Computed values

formula & space group & functional & remark & result \\
\hline
Zr5Os3 & P63/mcm & r2SCAN meta-GGA & - & net moment 0.00 μB/formula unit \\
Ca$_3$B$_2$N$_4$ & Pm-3m & r2SCAN meta-GGA & - & magnetic moment 0.00 μB/formula unit \\
Zn$_2$Ti$_3$O$_8$ & R-3m & HSE06 hybrid DFT & - & net moment 0.00 μB/formula unit \\
Hg$_2$GeSe$_2$S$_2$ & P2$_1$ & r2SCAN meta-GGA & - & net moment per formula unit 0.00 μB \\
Li$_2$LaOs$_2$O$_7$ & Cmc2$_1$ & r2SCAN meta-GGA & - & net magnetisation per formula unit 0.00 μ_B \\
MnFeB$_2$ & Pmc2$_1$ & r2SCAN meta-GGA & - & net magnetisation per formula unit 4.37 μ_B \\
MnFe$_2$PtPd$_2$ & P-1 & BEEF-vdW & another spin order may be lower & net magnetic moment 10.57 μB per formula unit \\
Bi$_4$CoRh$_3$Te$_4$ & R3 & r²SCAN+rVV10 & - & net moment 0.00 μB/formula unit \\
LaNdGeS & I-4m2 & r²SCAN+rVV10 & 4f moments left out & net magnetic moment 0.00 μB per formula unit \\
Cd$_3$BeTe$_4$ & P-43m & HSE06 hybrid DFT & - & net moment 0.00 μB/formula unit \\
PdCo & R-3m & optB86b-vdW & not the ground state & total magnetic moment 0.00 μB/formula unit \\
K$_2$LiFeH$_6$ & P-3m1 & r2SCAN meta-GGA & - & magnetic moment per formula unit 0.00 μB \\
K$_3$Mg$_4$Se$_4$Br$_3$ & Amm2 & r²SCANh & - & net moment per formula unit 0.00 μB \\
In$_3$AlSe$_5$S & Pm & r²SCAN+rVV10 & - & total magnetic moment 0.00 μB per formula unit \\
Zr$_3$Ti$_2$Sn$_3$C & P6$_3$/mcm & DFT (PBEsol) & - & magnetic moment 0.00 μB per formula unit \\
Mg3Ni2O6 & R-3c & PBE+U & another spin order may be lower & magnetic moment per formula unit 2.00 μB \\
TiSbI3Cl4 & P63mc & r²SCAN+D4 & - & net moment per formula unit 0.00 μB \\
Sr$_2$Ca$_2$NiMnNb$_2$O$_{12}$ & Cc & r2SCAN meta-GGA & - & net magnetic moment 0.00 μB/formula unit \\
CrFePtNi & P4mm & DFT (PBEsol) & another spin order may be lower & net magnetic moment 3.48 μB per formula unit \\
CaMn$_2$NbO$_6$ & P1 & r²SCAN+rVV10 & another spin order may be lower & net moment 1.0 μB/formula unit \\
MnFe$_2$In & Fm-3m & HSE06 hybrid DFT & another spin order may be lower & net magnetic moment 1.68 μB per formula unit \\
lithium cobalt silicate (Li$_2$CoSiO$_4$) & Cm & r²SCAN+U & - & magnetic moment 0.00 μB/formula unit \\
Tl$_2$MgGeSe$_4$ & C2/c & r²SCAN+rVV10 & - & magnetic moment per formula unit 0.00 μB \\
Sc$_3$NiC$_4$ & Immm & r2SCAN meta-GGA & - & magnetic moment 0.00 μB/formula unit \\